| Formula | Symmetry | Case | Method | Remark | Formation energy with Fermi level in mid gap [eV] |
|---|---|---|---|---|---|
| MgHg2S3 | Imm2 | Cr on Mg's site, in the growth that favours it most | r2SCAN+rVV10 with HSE06 band edges | - | 0.91 |
| Sr3SnAs4 | Pnma | substitutional Ge on the As site, 8d site (0.13, 0.53, 0.96), growth conditions most favorable to the defect | r2SCAN+rVV10 with HSE06 band edges | - | 0.88 |
| Sc3InS6 | R3 | Sc vacancy, site 3a at 0 0 0, in the growth that favours it most | r2SCAN with HSE06 band edges | further charges may be stable | 1.93 |
| LiNbO2 | R3m | substitutional S on the O site, lattice site 3a (0 0 0.42), growth environment most favourable for its incorporation | r2SCAN with HSE06 band edges | further charges may be stable | 1.61 |
| ordered Mg0.25Cd0.75S | P-43m | substitutional Li on the Mg site, defect formation energy minimized over growth conditions | r2SCAN+rVV10 with HSE06 band edges | - | 0.36 |
| CoBO3 | R-3c | substitutional Al on the B site, chemical potentials set by the host's decomposition products | r2SCAN with HSE06 band edges | - | 1.82 |
| rhombohedral BaBiO3 | R-3 | interstitial H, in the growth that favours it most | r2SCAN with HSE06 band edges | further charges may be stable | 0.66 |
| Os2Si3 | Pbcn | missing Os atom, growth environment most conducive to this defect, lattice site 4c (0, 0.04, 0.25) | r2SCAN with HSE06 band edges | further charges may be stable | 1.84 |
| La2Zr2O7 pyrochlore | - | La-on-Zr antisite, defect formation energy minimized over growth conditions | r2SCAN with HSE06 band edges | - | 0.24 |